Zn2V2O7(110) covered by Sb(01-15) by r2SCAN+rVV10 (remark: this method failed a lab check: work of separation) -> separation work 0.33 J/m²
AlInP2(100) [zincblende (110)] covered by BaNb2O6(021) by r2SCAN+rVV10 -> separation work 1.00 J/m², shortest interatomic distance across the interface 1.82 Å, potential step due to the interface dipole -2.62 eV
bilayer NbS3 by r2SCAN+rVV10 (remark: this method failed a lab check: work of separation) -> interfacial work of separation 0.329 J/m²
Fd-3m NdPt2(110) on Fd-3m LaPt2(110) by r2SCAN+rVV10 -> separation work 3.48 J/m², shortest interatomic distance across the interface 2.72 Å, ΔΦ (NdPt2 relative to LaPt2) 0.224 eV
P6/mmm MgB2(10-11) on Pm-3m YMg(110) by r2SCAN+rVV10 -> separation work 2.44 J/m², shortest interatomic distance across the interface 2.36 Å, ΔΦ (MgB2 relative to YMg) -0.09 eV
P63mc InN(11-20) on Ibam Ba2ZnSb2(110) by r2SCAN+rVV10 -> separation work 0.83 J/m², shortest interatomic distance across the interface 2.71 Å, potential step due to the interface dipole 2.11 eV
rhombohedral GeTe(11-20) covered by CdCl2(0001) by r2SCAN+rVV10 -> separation work 0.20 J/m², shortest interatomic distance across the interface 3.55 Å, potential step due to the interface dipole -0.08 eV
Cmce Ta3I7(110) on P63/mmc MoTe2(0001) by r2SCAN+rVV10 -> separation work 0.118 J/m², shortest interatomic distance across the interface 3.65 Å, potential step due to the interface dipole -0.0774 eV
rhombohedral BaTiO3(11-20) covered by TaB(010) by r2SCAN+rVV10 (remark: this method failed a lab check: work of separation) -> separation work 2.74 J/m²
Zn2SnO4(001) [spinel (100)] covered by RbN3(001) by r2SCAN+rVV10 -> separation work 1.05 J/m², shortest interatomic distance across the interface 2.30 Å, potential step due to the interface dipole -2.96 eV
MoSe2(0001) covered by Ba2BiSbO6(11-20) by r2SCAN+rVV10 -> separation work 0.351 J/m², shortest interatomic distance across the interface 2.96 Å, potential step due to the interface dipole -0.160 eV
Pnnm NiSb2(010) on Pc Ag2ZnSiS4(010) by r2SCAN+rVV10 (remark: this method failed a lab check: work of separation) -> separation work 0.508 J/m²